Simulation summary

We ran LDA+U on trigonal NiRe₂O₈ (nickel perrhenate) (P3̄m1) and found that its calculated largest gap near E_F is 3.293 eV and its calculated occupied-unoccupied gap is 3.293 eV.
We ran HSE06 on a Bi atom occupying a Mo lattice site (site 2 of 2) in trigonal HfNb₃Mo₂N₆ (P3m1) (1 in 8) and found that its average DOS within approximately ±0.4 eV of the Fermi level is 0.264 states/eV per atom.
When the (0001) surface of Sb2Te3 (P-3m1) (ending in Te over Sb, from the bulk band edges) is calculated with HSE06, the E_vac − E_VBM is 4.75 eV.
When cubic YAuPb (F4̄3m) is calculated with r2SCAN, the calculated band gap E_g is 0.00 eV.
When tetragonal MnFe (P4/mmm) is calculated with r2SCAN, the (ρλ)_max (worst transport axis) is 20.2 ×10⁻¹⁶ Ω m² and the spin polarization P of the electric current is 26 %.
When trigonal ordered ZnS₀.₅Se₀.₅ (P3m1) is calculated with HSE06, the calculated band gap E_g is 2.68 eV.
We ran r2SCAN+rVV10 on orthorhombic Ba₆As₃O (Cmc2₁) and found that its N(E_F) is 0.27 per eV per atom.
When monoclinic aluminum niobate is calculated with r2SCAN, at 300 K with vibrations, the vibrationally corrected r²SCAN volume at 300 K is 11.85 Å3/atom.
We ran rVV10 on 2H-tantalum diselenide (+2.25% shear strain between [1-100] and [0001]) and found that its frequency of the lowest Γ-point optical mode (negative values denote imaginary frequencies) is 15.55 cm-1.
We ran r2SCAN on tetragonal MnGeO₄ (P4₂/m) and found that its net magnetization is 0.00 μB per atom.
We ran r2SCAN on the (10-10) surface of SrPd5 (P6/mmm) (ending in SrPd over Pd and, on the other side, ending in Pd over 2 Pd) and found that its γ_avg is 1.36 J/m2 and its tensile surface stress averaged over both faces and all in-plane directions is 0.8 N/m.
We ran r2SCAN+rVV10 with HSE06 band edges on Cmcm CaSO₄ (001)/Pnma Ca₂GeO₄ (101), coincidence cell 2 and found that its VBO (film − the substrate) is -1.01 eV and its CBO (film − the substrate) is 1.75 eV.
When Fm-3m CaSe(100) on I4/mcm SrS2(001) is calculated with r2SCAN+rVV10 with HSE06 band edges, the VBO (film − the substrate) is 1.14 eV and the CBO (film − the substrate) is 1.61 eV.
We ran PET-OMat-S (machine-learned potential) on a neutral Ta vacancy in Ta2CN (Cmc21) (32-atom cell, from the pure elements) and found that its formation energy is 4.77 eV.
We ran r2SCAN+U shifted to the HSE06 gap on triclinic BaVF₆ (P1̄) and found that its refractive index at 589 nm in a direction 36° from the b axis is 1.61, its principal index of refraction at λ = 589 nm with vibration direction 12° from c is 1.62 and its principal refractive index at 589 nm (44° from a) is 1.66.
When hexagonal V₄ZnGeN₂ (P6̄m2) is calculated with r2SCAN, the modulus of rigidity is 98.0 GPa, the Young's modulus is 237 GPa, the Poisson coefficient is 0.21, the density is 6.52 g/cm3, the modulus of hydrostatic compression is 135 GPa and the A^U is 0.04.
We ran r2SCAN on monoclinic NbPdSi (P2₁/m) and found that its average interband dielectric loss factor ε″ over the 800–2500 nm band is 34.
We ran r2SCAN on a neutral missing Mo atom (site 1 of 6) in orthorhombic ZrTaMo₁₄ (Cmmm) (32-atom cell) and found that its mean outward displacement of first-shell atoms from the defect site is -0.024 angstrom and its maximum host-atom displacement Δr_max is 0.042 angstrom.
When rhombohedral Ir₃Te₂Se₆ (R3̄) is calculated with r2SCAN, the nearest-neighbour Ir–Se distance is 2.51 angstrom and the nearest-neighbour Ir–Te distance is 2.61 angstrom.
When monoclinic MgZn₅O₆ (C2) is calculated with HSE06, the cell volume per atom is 11.9 Å3/atom.
When SrIr2In8 (Pbam) is calculated with r2SCAN, the cell volume per atom is 22.8 Å3/atom.
When orthorhombic Tl₂CdBr₂Cl₂ (Ama2) is calculated with r2SCAN+rVV10, the cell volume per atom is 31.1 Å3/atom.
We ran r2SCAN+rVV10 on NbBS (P-3m1) and found that its cell volume per atom is 14.1 Å3/atom.
We ran r2SCAN on monoclinic Ca₂GaGeN (100) (P2₁/m) and found that its work function φ is 2.54 eV.
We ran r2SCAN with HSE06 band edges on a Cr atom occupying a Ti lattice site in orthorhombic K₂TiO₃ (potassium metatitanate) (Cmcm) (in the growth that favours it most) and found that its formation energy (charge +2, Fermi level at VBM) is -2.87 eV, its formation energy (charge +1, Fermi level at VBM) is -2.35 eV, its formation energy (charge 0, Fermi level at VBM) is 0.21 eV and its formation energy (charge -1, Fermi level at VBM) is 4.21 eV.
We ran r2SCAN on rhombohedral Sc₄Co₃Pt (R3̄m) and found that its reflectance dip wavelength is 470 nm and its reflectivity at the bottom of the spectral dip is 44 %.
When orthorhombic NaScCl₄ (Pbcn) is calculated with r2SCAN+rVV10 shifted to the HSE06 gap, the n_∞ is 1.75, the ε_∞ is 3.06, the RI at 589 nm is 1.78, the birefringence Δn at long wavelengths is 0.015, the refractive-index anisotropy at 589 nm is 0.016 and the reciprocal dispersive power is 32.
When cubic Y₁₂Rh₆Sn (Im3̄) is calculated with r2SCAN, the shortest Rh–Rh distance is 2.50 angstrom, the nearest-neighbour Y–Rh distance is 2.66 angstrom and the nearest-neighbour Y–Sn distance is 3.55 angstrom.
When monoclinic Sr₆Bi₂AsP (010) (P2₁/c) (terminated by 2 Sr, with Bi beneath) is calculated with r2SCAN+rVV10, the calculated surface bandgap E_g is 0.84 eV.
We ran HSE06 + spin-orbit coupling on In0.375Ga0.625As/In0.375Al0.625As on InP(001) and found that its CBO (second layer − the first layer) is 0.675 eV, its VBO (first layer − the second layer) is 0.335 eV, its calculated band gap of the first layer is 0.602 eV and its calculated band gap of the second layer is 1.611 eV.
We ran r2SCAN on monoclinic AgGaGe₂O₆ (C2/c) and found that its average net Bader charge per Ag atom is 0.70 e, its average net Bader charge per Ga atom is 2.00 e, its average net Bader charge per Ge atom is 2.54 e and its average net Bader charge per O atom is -1.29 e.
When holes in tetragonal Ag₂BeSiTe₄ (I4̄) is calculated with HSE06 + spin-orbit coupling, the S (300 K, doping 1e+18 cm⁻³) is 375 μV/K, the S (300 K, doping 1e+19 cm⁻³) is 196 μV/K, the S (300 K, doping 1e+20 cm⁻³) is 90 μV/K and the S (300 K, doping 1e+21 cm⁻³) is 36 μV/K.